Compound  Symmetry  Method  Result
Ru3 Ti1  Pm-3m  rSCAN  unit-cell volume (Z = 1) 55.97 Å³
Ga1 Sc3 Se4 Te2  C2  rev-vdW-DF2  unit cell volume 530.3 Å³; number of atoms in the cell 20
B2Te5  I4/m  PET-MAD-S 1.6 (machine-learned potential)  volume of the unit cell 381.2 Å³; number of formula units Z 2
Al2 C4 Ta3 Ti3  P3m1  r2SCAN  unit cell volume 156.2 Å³; number of formula units Z 1; volume per atom 13.02 Å³
O4 Sb1 Sc1  Cmmm  PBE  volume of the conventional unit cell (Z = 2) 147.2 Å³
C1 Si6 Sn3  Cm  r2SCAN  unit cell volume (20 atoms) 437.5 Å³; volume per atom 21.87 Å³
Ba4 Ge2 O1  P2_1/m  r2SCAN  volume of the conventional unit cell 487.6 Å³; number of formula units Z 2; volume per atom 34.83 Å³
O4 Po1 Te1  C2/c  r2SCAN+rVV10  unit-cell volume (Z = 8) 760.8 Å³
Al1 B5 O1  C2/m  PBEsol  cell volume (Z = 4) 240.4 Å³
Ga1 Hf1 Ni1 Pd1  F-43m  MACE-MPA-0 (machine-learned potential)  volume of the conventional unit cell 246.2 Å³; number of formula units Z 4; volume per atom 15.39 Å³
Na2 Ni3 O6  C2/m  r2SCAN+rVV10  conventional cell volume 224.4 Å³; number of atoms in the cell 22
Al2 Ga1 N4 Y1  Pmm2  r2SCAN  unit-cell volume 98.49 Å³; number of formula units Z 1; volume per atom 12.31 Å³